Computed values

With DFT-r2SCAN, we obtain for Ta3WMn2 (space group P4/mmm) a unit cell volume (Z = 1) of 90.65 Å³ and a volume per atom of 15.11 Å³.

Calculations on SnPbSe2 (space group No. 160) with DFT-HSE06 yield a volume of the unit cell (hexagonal axes, Z = 3) of 344.3 Å³ and a volume per atom of 28.69 Å³.

Calculations on zircon-type VLuO4 (space group No. 141) with r2SCAN+rVV10 yield a volume of the conventional unit cell of 303.1 Å³, a number of formula units Z of 4 and a volume per atom of 12.63 Å³.

With DFT-r2SCAN, we obtain for Ni2LaB2 (space group No. 15) a cell volume V (Z = 4) of 262.4 Å³.

Calculations on LiCoP2O7 (space group C2) with r2SCAN+U yield a unit-cell volume of 228.4 Å³, a number of formula units Z of 2 and a volume per atom of 10.38 Å³.

With MS-PBEl, we obtain for PtRu2Nb (space group No. 123) a unit-cell volume (Z = 1) of 58.52 Å³.

With r2SCAN+rVV10, we obtain for Sn2LiNaI6 (space group No. 146) a cell volume V (hexagonal axes) of 1122 Å³, a number of formula units Z of 3 and a volume per atom of 37.39 Å³.

Calculations on FeKSe2 (space group No. 122) with r2SCAN+rVV10 yield a cell volume V of 446.7 Å³ and a number of formula units Z of 4.

With r2SCANh, we obtain for TaLu2LiO6 (space group No. 146) a unit-cell volume (hexagonal axes, 30 atoms) of 374.4 Å³.

Calculations on La2Ge3N4 (space group No. 113) with DFT-r2SCAN yield a volume of the unit cell (18 atoms) of 299.7 Å³ and a volume per atom of 16.65 Å³.

With MACE-MPA-0 (machine-learned potential), we obtain for Al4Co3Ru (space group No. 123) a cell volume of 97.06 Å³, a number of atoms in the cell of 8 and a volume per atom of 12.13 Å³.

Calculations on Pt6Y2B (space group No. 225) with DFT-r2SCAN yield a unit cell volume of 588.6 Å³ and a number of formula units Z of 4.

Calculations on RbYCdO3 (space group Cmcm) with r2SCAN+rVV10 yield a cell volume V (Z = 4) of 451.4 Å³.

Calculations on W5Al2 (space group No. 166) with HSEsol yield a volume of the conventional unit cell (hexagonal axes) of 321.8 Å³ and a number of atoms in the cell of 21.

Calculations on K3RbCl5 (space group No. 12) with DFT-r2SCAN yield a volume of the conventional unit cell (Z = 4) of 1313 Å³.

With r2SCAN+U+rVV10, we obtain for CrTl3BrCl4 (space group No. 5) a volume of the unit cell of 1003 Å³ and a number of atoms in the cell of 36.

Calculations on GeTiO4 (space group No. 109) with MACE-MPA-0 (machine-learned potential) yield a cell volume V of 245.1 Å³ and a number of formula units Z of 4.

Calculations on scheelite VErO4 with r2SCAN+rVV10 yield a conventional cell volume (Z = 4) of 272.6 Å³.

Calculations on YAsTe (space group P4/nmm) with DFT-PBEsol yield a cell volume V of 144.5 Å³, a number of atoms in the cell of 6 and a volume per atom of 24.09 Å³.

Calculations on γ′-Co3Ta with DFT-PBEsol yield a volume of the unit cell (Z = 1) of 46.24 Å³.

Calculations on ScYO3 (space group No. 156) with MACE-MPA-0 (machine-learned potential) yield a cell volume of 63.34 Å³, a number of formula units Z of 1 and a volume per atom of 12.67 Å³.

With DFT-r2SCAN, we obtain for GaMn2MgSiTe6 (space group No. 159) a volume of the conventional unit cell of 612.7 Å³ and a number of atoms in the cell of 22.

Calculations on ordered Rb0.5Na0.5Mg0.5Cd0.5Bi (space group No. 25) with DFT-r2SCAN yield a cell volume V of 204.4 Å³ and a number of atoms in the cell of 6.

With DFT-r2SCAN, we obtain for γ-CuTi a unit cell volume of 56.42 Å³, a number of formula units Z of 2 and a volume per atom of 14.11 Å³.

With DFT-r2SCAN, we obtain for Pd2P (space group No. 225) a cell volume of 184.6 Å³ and a number of formula units Z of 4.

With DFT-r2SCAN, we obtain for In5GaP3Sb3 (space group P3m1) a volume of the unit cell of 351.2 Å³, a number of formula units Z of 1 and a volume per atom of 29.27 Å³.

Calculations on tetragonal perovskite SrCsCl3 with DFT-r2SCAN yield a volume of the conventional unit cell (10 atoms) of 355.4 Å³.

With DFT-r2SCAN, we obtain for ordered Mg0.75Hg0.25S0.5Se0.5 (space group No. 160) a volume of the unit cell (hexagonal axes) of 606.5 Å³ and a number of atoms in the cell of 24.

Calculations on Al2SSe2 (space group Cc) with DFT (LDA) yield a unit cell volume of 456.0 Å³, a number of atoms in the cell of 20 and a volume per atom of 22.80 Å³.

Calculations on CaMg2AsBi (space group P3m1) with AM05 yield a cell volume of 133.0 Å³ and a number of formula units Z of 1.

With DFT-PBEsol, we obtain for ordered InP0.5Sb0.5 (space group No. 115) a unit cell volume of 119.2 Å³, a number of atoms in the cell of 4 and a volume per atom of 29.79 Å³.

Calculations on Cr2AgSe3Cl (space group No. 46) with DFT-r2SCAN yield a unit cell volume of 613.8 Å³ and a number of atoms in the cell of 28.